Computed values

trirutile Bi2MgO6, T/K = 300; DFT (r2SCAN); cubic forces at classical thermal displacements percent of harmonic: 16; four phonon percent of heat carrying phonons scattering: 5; tunnelling percent of conductivity: 2
akimotoite (MgSiO3) (R-3), at 300 K; DFT (r2SCAN); cubic forces at classical thermal displacements percent of harmonic: 10; four phonon percent of heat carrying phonons scattering: 3; tunnelling percent of conductivity: 2
paraguanajuatite (Bi2Se3), T/K = 300; r2SCAN+rVV10; cubic forces at classical thermal displacements percent of harmonic: 20; four phonon percent of heat carrying phonons scattering: 6; tunnelling percent of conductivity: 7
Se2SmTl (No. 166), T/K = 300; r2SCAN+rVV10; cubic forces at classical thermal displacements percent of harmonic: 21; four phonon percent of heat carrying phonons scattering: 20; tunnelling percent of conductivity: 4
tetragonal N3Nb4, T/K = 600; DFT (r2SCAN); cubic forces at classical thermal displacements percent of harmonic: 20; four phonon percent of heat carrying phonons scattering: 46; tunnelling percent of conductivity: 3
Na2MgCl4 (Pbam), at 300 K; DFT (r2SCAN); cubic forces at classical thermal displacements percent of harmonic: 25; four phonon percent of heat carrying phonons scattering: 18; tunnelling percent of conductivity: 28
AgBiSe3Sr (No. 11), T/K = 300; r2SCAN+rVV10; cubic forces at classical thermal displacements percent of harmonic: 23; four phonon percent of heat carrying phonons scattering: 11; tunnelling percent of conductivity: 24
half-Heusler NiSbTb, T/K = 300; DFT (r2SCAN); cubic forces at classical thermal displacements percent of harmonic: 14; four phonon percent of heat carrying phonons scattering: 8; tunnelling percent of conductivity: 1
BO3S3Y3 (No. 2), T/K = 300; DFT (r2SCAN); cubic forces at classical thermal displacements percent of harmonic: 14; four phonon percent of heat carrying phonons scattering: 6; tunnelling percent of conductivity: 11
Sr6CoRu2O12 (C2/m), at 600 K; r2SCAN+U; cubic forces at classical thermal displacements percent of harmonic: 22; four phonon percent of heat carrying phonons scattering: 23
As2BaSr2 (No. 164), T/K = 600; r2SCAN+rVV10; cubic forces at classical thermal displacements percent of harmonic: 28; four phonon percent of heat carrying phonons scattering: 15; tunnelling percent of conductivity: 13
CaPZn (No. 12), T/K = 600; DFT (r2SCAN); cubic forces at classical thermal displacements percent of harmonic: 27; four phonon percent of heat carrying phonons scattering: 10; tunnelling percent of conductivity: 9
orthorhombic O5Tb2Ti, T/K = 600; DFT (r2SCAN); cubic forces at classical thermal displacements percent of harmonic: 20; four phonon percent of heat carrying phonons scattering: 7; tunnelling percent of conductivity: 18
Bi2FePd3O8 (P-1), at 600 K; r2SCAN+U; cubic forces at classical thermal displacements percent of harmonic: 21; four phonon percent of heat carrying phonons scattering: 13; tunnelling percent of conductivity: 16
CaS4Sc2 (No. 62), T/K = 300; DFT (r2SCAN); cubic forces at classical thermal displacements percent of harmonic: 17; four phonon percent of heat carrying phonons scattering: 13; tunnelling percent of conductivity: 12
ScTaP (Pnma), at 600 K; DFT (r2SCAN); cubic forces at classical thermal displacements percent of harmonic: 17; four phonon percent of heat carrying phonons scattering: 4; tunnelling percent of conductivity: 2
B2Ba2CaS6 (No. 12), T/K = 300; DFT (r2SCAN); cubic forces at classical thermal displacements percent of harmonic: 18; four phonon percent of heat carrying phonons scattering: 13; tunnelling percent of conductivity: 12
ordered Ba0.25Sr0.5Ca0.25Se (No. 10), T/K = 600; r2SCAN+rVV10; cubic forces at classical thermal displacements percent of harmonic: 26; four phonon percent of heat carrying phonons scattering: 16; tunnelling percent of conductivity: 10
Ca2CdSb2 (No. 62), T/K = 300; r2SCAN+rVV10; cubic forces at classical thermal displacements percent of harmonic: 20; four phonon percent of heat carrying phonons scattering: 23; tunnelling percent of conductivity: 23
Se2S (C2), at 600 K; r2SCAN+rVV10; cubic forces at classical thermal displacements percent of harmonic: 28; four phonon percent of heat carrying phonons scattering: 20; tunnelling percent of conductivity: 12
AsPO4 (Pnma), at 300 K; r2SCAN+rVV10; cubic forces at classical thermal displacements percent of harmonic: 13; four phonon percent of heat carrying phonons scattering: 14; tunnelling percent of conductivity: 7
B4NiO7 (No. 63), T/K = 300; r2SCAN+U; cubic forces at classical thermal displacements percent of harmonic: 10; four phonon percent of heat carrying phonons scattering: 2; tunnelling percent of conductivity: 2
In2S8Zn5 (No. 119), T/K = 600; DFT (r2SCAN); cubic forces at classical thermal displacements percent of harmonic: 28; four phonon percent of heat carrying phonons scattering: 18; tunnelling percent of conductivity: 5
FeO6Pt2 (No. 162), T/K = 300; DFT (r2SCAN); cubic forces at classical thermal displacements percent of harmonic: 13; four phonon percent of heat carrying phonons scattering: 7; tunnelling percent of conductivity: 2